Simulation summary

HSE06+D3 run on NbBrCl (R-3) finished: magnetic moment = 0.3 μB/formula unit